First-principles data

| Formula | Space group | Functional | Result |
|---|---|---|---|
| trigonal ScCu2GaO4 | P-3m1 | PBEsol | volume of the unit cell 94.32 Å³; number of atoms in the cell 8; volume per atom 11.79 Å³ |
| Cs2OsO5 | P63/mmc | r²SCAN | cell volume V (16 atoms) 352.5 Å³ |
| rhombohedral Hf2Al4C5 | R-3m | r²SCAN | unit-cell volume (hexagonal axes) 389.7 Å³; number of formula units Z 3 |
| Na3Sr3GaAs4 | P63mc | r²SCAN | volume of the conventional unit cell (22 atoms) 603.5 Å³ |
| trigonal YGaN2 | P3m1 | PBEsol | volume of the conventional unit cell 58.44 Å³; number of formula units Z 1 |
| triclinic C12H15NO4S | P-1 | r2SCAN+rVV10 | volume of the unit cell 636.9 Å³; number of formula units Z 2; volume per atom 9.650 Å³ |
| Ge2Sn2SeTe3 | P4/mmm | PBE | conventional cell volume 231.5 Å³; number of atoms in the cell 8; volume per atom 28.94 Å³ |
| Ti2Ag | I4/mmm | PET-OMat-S (machine-learned potential) | unit cell volume (6 atoms) 103.9 Å³; volume per atom 17.32 Å³ |
| orthorhombic Ti5CoPd4 | Pmm2 | r²SCAN | volume of the unit cell (10 atoms) 150.9 Å³; volume per atom 15.09 Å³ |
| AcAgTeO6 | P312 | MACE-MPA-0 (machine-learned potential) | cell volume (9 atoms) 140.1 Å³ |
| rhombohedral Ga2Ge2TeSe | R3m | r2SCAN+D4 | volume of the conventional unit cell (hexagonal axes) 468.0 Å³; number of formula units Z 3 |
| hexagonal Ca6Pd2Ge | P-62m | MACE-MPA-0 (machine-learned potential) | cell volume (9 atoms) 250.0 Å³; volume per atom 27.77 Å³ |
| MgIn2Se2S2 | C2 | MACE-MPA-0+D3(BJ) (machine-learned potential) | volume of the conventional unit cell 370.1 Å³; number of atoms in the cell 14; volume per atom 26.44 Å³ |
| orthorhombic Th(SO4)(OH)2 | Pnma | r²SCAN | conventional cell volume 506.8 Å³; number of atoms in the cell 40 |
| rock-salt ThN | Fm-3m | LAK | unit-cell volume 142.2 Å³; number of atoms in the cell 8 |
| orthorhombic GaGeBr | Cmcm | r2SCAN+rVV10 | unit cell volume (12 atoms) 318.0 Å³; volume per atom 26.50 Å³ |
| CuPt-ordered In0.5Ga0.5Sb | R3m | PBEsol | cell volume (hexagonal axes) 378.9 Å³; number of atoms in the cell 12 |
| MnTeS2 | R-3m | LDA | conventional cell volume (hexagonal axes, Z = 3) 222.5 Å³ |
| rhombohedral BaIrZnIn | R3m | PET-OMAD-S (machine-learned potential) | unit cell volume (hexagonal axes) 302.9 Å³; number of atoms in the cell 12 |
| DyPtSi | Pnma | r²SCAN | cell volume (12 atoms) 222.0 Å³ |
| InRuIrSn | Imm2 | PBEsol | unit-cell volume 131.6 Å³; number of formula units Z 2 |
| orthorhombic Nb2Pd3 | Fmmm | SevenNet-0 (machine-learned potential) | unit cell volume (20 atoms) 328.9 Å³; volume per atom 16.44 Å³ |
| rhombohedral bismuth | R-3m | HSE06 | cell volume (hexagonal axes) 216.0 Å³; number of atoms in the cell 6 |
| MnCoP | P-62m | PBE | unit-cell volume 101.6 Å³; number of formula units Z 3; volume per atom 11.29 Å³ |
| trigonal Cd3S2Se | P3m1 | PET-OMAD-S (machine-learned potential) | unit-cell volume (Z = 1) 154.9 Å³; volume per atom 25.82 Å³ |
| monoclinic Na2TaNbO6 | C2 | PBE | cell volume (20 atoms) 280.0 Å³ |
| orthorhombic LaCr2B6 | Immm | r²SCAN | unit-cell volume 174.6 Å³; number of atoms in the cell 18 |
| orthorhombic lithium aluminum selenide | Fdd2 | r²SCAN | volume of the unit cell 740.3 Å³; number of formula units Z 8 |
| cubic K2Sn2O3 | I213 | HSE06 | unit cell volume (Z = 4) 596.4 Å³; volume per atom 21.30 Å³ |
| rhombohedral YSbO3 | R3m | MACE-MPA-0 (machine-learned potential) | unit-cell volume (hexagonal axes, Z = 3) 275.6 Å³ |
| tetragonal CsTlSe2 | I4/mcm | r2SCAN+rVV10 | unit-cell volume (16 atoms) 534.4 Å³ |
| BaSr2Cu2Sc2O5S2 | I4/mmm | r²SCAN | unit cell volume (28 atoms) 435.7 Å³; volume per atom 15.56 Å³ |